At the r²SCAN level, MgNbRuAl (F-43m, cubic) shows an effective mass of electrons of 0.35 m_e.
According to r²SCAN shifted to the HSE06 gap, CdSeO4·H2O (P21/c, monoclinic) has a RI (long-wavelength limit) of 1.72, an ε_∞ of 2.97, a refractive index n (λ = 589 nm) of 1.74, a static electronic birefringence of 0.068, a birefringence (λ = 589 nm) of 0.069 and an Abbe value of 48.
According to GGA-PBEsol, Hf2S (P63/mmc, hexagonal) (+0.75% biaxial strain in the (0001) plane) has a lowest optical phonon frequency at Γ (imaginary shown as negative) of 75.85 cm-1.
According to MACE-MPA-0 (machine-learned potential), Ga3AlN3As (Cm) has a volume of 13.7 Å3/atom.
According to r²SCAN+rVV10, Cu2AlCl6 (Ibam, orthorhombic) has a closest Al–Cl contact distance of 2.16 Å and a closest Cu–Cl contact distance of 2.20 Å.
According to r²SCAN, SrIrF6 (C2/m, monoclinic) has an average iridium spin moment with its induced spin polarisation included of 1 μB.
At the r²SCAN level, the (100) surface of B-Nb2O5 (C2/c) (ending in O over Nb) shows a filled surface-state position with respect to the VB maximum of 1.38 eV and an isotropic surface stress f (tensile positive) of 1.1 N/m.
At the r²SCAN+U level, KBe3NiF9 (P-6c2) shows an energy above the convex hull of 0.0 meV per atom and a volumetric mass density of 2.76 g/cm³.
According to r²SCAN with spin–orbit coupling, conduction-band electrons in beta-CsPbBr3 has a thermopower at room temperature for a doping level of 1e+18 cm⁻³ of -294 μV/K, a thermopower at room temperature for a doping level of 1e+19 cm⁻³ of -124 μV/K and a thermopower at room temperature for a doping level of 1e+20 cm⁻³ of -38 μV/K.
According to GGA-PBEsol, MgGa2S3Te (P1) has an effective mass of electrons of 0.23 m_e.
At the HSE06 with spin–orbit coupling level, holes in AgZnF3 (R-3c, rhombohedral) (remark: The holes are so heavy that they may hop rather than move in bands, which the calculation assumes) shows a thermopower at 600 K for a doping level of 1e+18 cm⁻³ of 925 μV/K, a thermopower at 600 K for a doping level of 1e+19 cm⁻³ of 727 μV/K, a thermopower at 600 K for a doping level of 1e+20 cm⁻³ of 528 μV/K and a thermopower at 600 K for a doping level of 1e+21 cm⁻³ of 329 μV/K.
According to r²SCAN, Fe5Al6 (Immm, orthorhombic) (+1% biaxial strain in the (010) plane, other dimensions held) has a calculated band gap of 0.00 eV.
At the HSE level, AcV3(BO3)4 (R3, rhombohedral) shows a magnitude of the largest V magnetic moment within atomic spheres of 1.52 μB.
According to r²SCAN+rVV10, C24H34N2O10 (P-1, triclinic) has a splitting of the top two valence bands of 0.34 eV.
According to HSE06+D3(BJ), ordered Hf0.5Ti0.5S2 (P-3m1, trigonal) (2 + 2 superlattice) has a calculated band gap of 0.56 eV.
According to DFT-LDA, sulfur incorporated on the arsenic sublattice (site 1 of 4) in CdIn4As4Se (R3m, rhombohedral) (1 in 16) (remark: doubtful: it includes the strain energy of another functional's geometry) has a ΔE_sub of -0.44 eV.
At the r²SCAN level, YPd3Ge2 (P63/mmc, hexagonal) shows an interband contribution to ε_2 at 0.5 eV of 90, an interband contribution to ε_2 at 0.75 eV of 44, an interband contribution to ε_2 at 1 eV of 30, an interband contribution to ε_2 at 1.25 eV of 24, an interband contribution to ε_2 at 1.5 eV of 17 and an interband contribution to ε_2 at 2 eV of 11.
At the r²SCAN level, Zn2SnO4 (Cmmm) shows a root-mean-square displacement of Zn along one axis at 298 K of 0.086 Å, a root-mean-square displacement of Sn along one axis at 298 K of 0.063 Å and a root-mean-square displacement of O along one axis at 298 K of 0.084 Å.
According to r²SCAN+rVV10, KNpTe2 (R-3m, rhombohedral) has a K 3p orbital occupancy per atom of 6.0, a potassium 3p band centre (filled states only, valence band top at zero) of -14.46 eV, a Np 6d orbital occupancy per atom of 1.9, a Np 5f orbital occupancy per atom of 4.2, a neptunium 5f band centre (filled states only, valence band top at zero) of -0.88 eV and a Te 5s orbital occupancy per atom of 1.7.
At the HSE level, the neutral silver vacancy (5-fold site) in SrAg4 (I4/mmm, tetragonal) (25-atom cell, Ag-rich) (remark: doubtful: it includes the strain energy of another functional's geometry) shows an energy of formation of 0.32 eV.
At the r²SCAN level, cerium incorporated on the zirconium site in a-Zr2Al2O7 (mean over sites) (remark: the same calculation in HSE06 failed its lab check; a learned potential made the glass) shows an ε(+/0) − E_v of 0.07 eV and an ε(0/-) − E_v of 2.55 eV.
According to r²SCAN+rVV10, RbIn2PuBr6 (P1, triclinic) has an energy above the convex hull of 68 meV per atom, a cohesion energy of 3.30 eV/atom, a volumetric mass density of 4.60 g/cm³ and an energy of formation including the spin-orbit interaction of -1.410 eV/atom.
At the r²SCAN level, Li3CuNp2S6 (C2/m, monoclinic) shows an effective electron mass in the b direction of 7.8 m_e and a m_e* along a of 8.5 m_e.
According to r²SCAN, RbZnBe3F9 (P-6c2, hexagonal) has an absolute value of eQV_zz/h at the zinc nucleus of 1.01 MHz, a highest Zn NQR frequency of 0.303 MHz, a principal component of the electric field gradient at the beryllium site of 0.22 ×10²¹ V/m², a Be-site field-gradient asymmetry parameter of 0.67, an absolute value of eQV_zz/h at the beryllium nucleus of 0.287 MHz and a highest Be NQR frequency of 0.154 MHz.
At the r²SCAN level, the (10-10) facet of BeB38As38Te (P3, trigonal) shows a surface formation energy of 1.65 J m⁻².
At the r²SCAN level, the (100) surface of GaO (P41212) (ending in GaO over Ga) shows a filled surface-state position with respect to the VB maximum of 0.83 eV, an E_CBM − E_SS (lowest unoccupied surface state) of 0.37 eV and an isotropic surface stress f (tensile positive) of 1.3 N/m.
According to r²SCAN+U shifted to the HSE06 gap, Cs2TlUCl8 (P2/m, monoclinic) has a RI (long-wavelength limit) of 1.73, an ε_∞ of 3.00, a refractive index n (λ = 589 nm) of 1.81, a static electronic birefringence of 0.054, a birefringence (λ = 589 nm) of 0.027 and a lowest photon energy with direct absorption coefficient α_dir ≥ 1 μm⁻¹ of 1.63 eV.
According to r²SCAN, Pr6Fe13Ag (I4/mcm, tetragonal) has a Pr 5d orbital occupancy per atom of 2.5, a centre of gravity of the occupied Pr 5d states with respect to the Fermi energy of -1.41 eV, a Fe 3d orbital occupancy per atom of 6.7, a centre of gravity of the occupied Fe 3d states with respect to the Fermi energy of -2.54 eV, an Ag 4d orbital occupancy per atom of 9.7 and a centre of gravity of the occupied Ag 4d states with respect to the Fermi energy of -5.01 eV.
According to r²SCAN, Ti6PdIn (Pm-3) has an absolute value of eQV_zz/h at the palladium nucleus of 3.72 MHz, a highest Pd NQR frequency of 1.12 MHz, a principal component of the electric field gradient at the indium site of 0.86 ×10²¹ V/m², an In-site field-gradient asymmetry parameter of 0.00, an absolute value of eQV_zz/h at the indium nucleus of 16.1 MHz and a highest In NQR frequency of 2.69 MHz.
At the r²SCAN level, Ag2MgSnO4 (C2/m) shows a net spin moment of 0.00 Bohr magnetons per atom.
According to r²SCAN+rVV10, CsAuI2 (C2/m) has an electron effective mass m_e* at 19° to [101] of 0.29 m_e, an effective electron mass in the b direction of 1.3 m_e and an electron effective mass m_e* at 12° to [10−1] of 1.7 m_e.
At the r²SCAN level, MnAg5Au6 (Immm, orthorhombic) shows a volume of 17.2 Å3/atom.